Simulation summary

Compound & Space group & Case & Method & Remark & Result \\
\hline
CoBO3 & R-3c & Si on B's site & r²SCAN with HSE06 band edges & - & no. of unpaired electrons for defect charge +1 0.00; no. of unpaired electrons for defect charge 0 3 \\
Zn8Se7S & F-43m & Se on Zn's site, site 16e at 0.62 0.62 0.62 & r²SCAN with HSE06 band edges & further charges may be stable & no. of unpaired electrons for defect charge +2 0.00; no. of unpaired electrons for defect charge +1 1; no. of unpaired electrons for defect charge 0 0.00; no. of unpaired electrons for defect charge -2 0.00 \\
rhombohedral AlCdSbS & No. 160 & S vacancy (VS) & r²SCAN+rVV10 with HSE06 band edges & - & no. of unpaired electrons for defect charge 0 0.00; no. of unpaired electrons for defect charge -1 1 \\
monoclinic BaS2 & No. 15 & H interstitial (H_i) & r²SCAN+rVV10 with HSE06 band edges & - & no. of unpaired electrons for defect charge +1 0.00; no. of unpaired electrons for defect charge 0 1; no. of unpaired electrons for defect charge -1 0.00 \\
hexagonal YF3 & No. 176 & F interstitial (F_i) & r²SCAN with HSE06 band edges & - & no. of unpaired electrons for defect charge +1 0.00; no. of unpaired electrons for defect charge 0 1; no. of unpaired electrons for defect charge -1 0.00 \\
orthorhombic TaLaO4 & No. 36 & La vacancy (VLa) & r²SCAN with HSE06 band edges & further charges may be stable; The perfect crystal gains by a distortion that a defect or a carrier set off in the larger supercell, so it is probably unstable at 0 K, and these numbers are for the undistorted form & no. of unpaired electrons for defect charge +3 0.00; no. of unpaired electrons for defect charge +2 1; no. of unpaired electrons for defect charge -2 1; no. of unpaired electrons for defect charge -3 0.00 \\
tetragonal Sn2BeMgP4 & No. 82 & substitutional Al impurity at the Sn site (AlSn), 2b (0, 0, 0.5) & r²SCAN with HSE06 band edges & further charges may be stable & no. of unpaired electrons for defect charge 0 1; no. of unpaired electrons for defect charge -1 0.00 \\
tetragonal ordered Ba0.25Sr0.75TiO3 & No. 107 & Ti vacancy (VTi) & r²SCAN with HSE06 band edges & further charges may be stable; By its imaginary polar vibration the perfect crystal would distort at 0 K, and these numbers are for the undistorted form & no. of unpaired electrons for defect charge +2 0.00; no. of unpaired electrons for defect charge +1 1; no. of unpaired electrons for defect charge -4 0.00 \\
hexagonal ordered RbZnAs0.5P0.5 & No. 187 & substitutional Cr impurity at the Zn site (CrZn), Wyckoff position 1c at (1/3, 2/3, 0) & r²SCAN+rVV10 with HSE06 band edges & further charges may be stable & no. of unpaired electrons for defect charge 0 4; no. of unpaired electrons for defect charge -1 5 \\
HfZrO4 & Cmmm & Zr vacancy & r²SCAN with HSE06 band edges & - & no. of unpaired electrons for defect charge +1 1; no. of unpaired electrons for defect charge 0 2; no. of unpaired electrons for defect charge -1 1; no. of unpaired electrons for defect charge -2 0.00; no. of unpaired electrons for defect charge -4 0.00 \\
orthorhombic Bi2CaBa2 & No. 36 & Ca vacancy (VCa) & r²SCAN+rVV10 with HSE06 band edges & - & no. of unpaired electrons for defect charge -1 1; no. of unpaired electrons for defect charge -2 0.00 \\
brownmillerite-type In2Sr2O5 & - & In vacancy (VIn), 4b (0.25, 0.56, 0.03) & r²SCAN with HSE06 band edges & - & no. of unpaired electrons for defect charge +1 0.00; no. of unpaired electrons for defect charge 0 1; no. of unpaired electrons for defect charge -1 0.00; no. of unpaired electrons for defect charge -2 1; no. of unpaired electrons for defect charge -3 0.00 \\
orthorhombic HfEr2S5 & No. 62 & Hf interstitial (Hf_i) & r²SCAN with HSE06 band edges & further charges may be stable & no. of unpaired electrons for defect charge +4 0.00; no. of unpaired electrons for defect charge +3 1; no. of unpaired electrons for defect charge +1 1 \\
Re6Se7I4 & R3c & F on I's site, site 18b at 0.07 0.4 0.95 & r²SCAN+rVV10 with HSE06 band edges & - & no. of unpaired electrons for defect charge 0 0.00; no. of unpaired electrons for defect charge -1 1 \\
monoclinic GaSr2GeN & No. 11 & substitutional B impurity at the Ge site (BGe) & r²SCAN with HSE06 band edges & further charges may be stable & no. of unpaired electrons for defect charge 0 1; no. of unpaired electrons for defect charge -1 0.00 \\
zinc-blende GaP & F-43m & Ga vacancy & r²SCAN with HSE06 band edges & further charges may be stable & no. of unpaired electrons for defect charge +3 0.00; no. of unpaired electrons for defect charge +1 0.00; no. of unpaired electrons for defect charge -2 1; no. of unpaired electrons for defect charge -3 0.00 \\
2H-MoTe2 & No. 194 & substitutional Co impurity at the Mo site (CoMo) & r²SCAN+rVV10 with HSE06 band edges & - & no. of unpaired electrons for defect charge +1 0.00; no. of unpaired electrons for defect charge 0 1; no. of unpaired electrons for defect charge -1 2; no. of unpaired electrons for defect charge -2 1 \\
Ba2HfO4 & I4/mmm & La on Ba's site & r²SCAN with HSE06 band edges & further charges may be stable & no. of unpaired electrons for defect charge +1 0.00; no. of unpaired electrons for defect charge 0 1 \\
GaAlP2 & P-4m2 & O on P's site & r²SCAN with HSE06 band edges & - & no. of unpaired electrons for defect charge +1 0.00; no. of unpaired electrons for defect charge 0 1; no. of unpaired electrons for defect charge -1 0.00 \\
hexagonal BaAlBO3F2 & No. 190 & O vacancy (VO) & r²SCAN with HSE06 band edges & further charges may be stable & no. of unpaired electrons for defect charge +2 0.00; no. of unpaired electrons for defect charge 0 0.00; no. of unpaired electrons for defect charge -1 1 \\
tetragonal ordered Mg0.8Cd0.2S & No. 119 & substitutional Li impurity at the Mg site (LiMg), 4e Wyckoff site, (x, y, z) = (0, 0, 0.4) & r²SCAN with HSE06 band edges & - & no. of unpaired electrons for defect charge +1 0.00; no. of unpaired electrons for defect charge 0 1; no. of unpaired electrons for defect charge -1 0.00 \\
Be2SnGeP4 & I-4 & Sn vacancy & r²SCAN with HSE06 band edges & - & no. of unpaired electrons for defect charge +1 1; no. of unpaired electrons for defect charge 0 0.00 \\
Bi6HfO8(PO4)2 & C2 & Sn on Bi's site, site 4c at 0.01 0 0.35 & r²SCAN with HSE06 band edges & - & no. of unpaired electrons for defect charge +1 0.00; no. of unpaired electrons for defect charge 0 1; no. of unpaired electrons for defect charge -1 0.00 \\
monoclinic SnPt2S6 & No. 12 & substitutional F impurity at the S site (FS), Wyckoff position 4i (0.33, 0, 0.9) & r²SCAN+rVV10 with HSE06 band edges & - & no. of unpaired electrons for defect charge +1 0.00; no. of unpaired electrons for defect charge 0 1; no. of unpaired electrons for defect charge -1 0.00 \\